DFT results

Crystal; Space group; Functional; Result
Y4TiRh5; P4/mmm, no. 123; r2SCAN; "average Bader volume of Y 14.4 Å³; average Bader volume of Ti 10.2 Å³; average Bader volume of Rh 24.2 Å³"
CuCoAsO5; P2_1/c, no. 14; r²SCAN+U+rVV10; "volumetric mass density 6.22 g/cc; E_hull (compound itself excluded from the hull) 17 meV atom⁻¹"
FeTa2S6; C2/m, no. 12; r²SCAN+rVV10; computed band gap 0.0 eV
Ho4RhCd; F-43m, no. 216; r2SCAN; "absorptive part of the interband relative permittivity at 0.5 eV 71; absorptive part of the interband relative permittivity at 0.75 eV 43; absorptive part of the interband relative permittivity at 1 eV 36; absorptive part of the interband relative permittivity at 1.25 eV 34; absorptive part of the interband relative permittivity at 1.5 eV 22; absorptive part of the interband relative permittivity at 2 eV 19"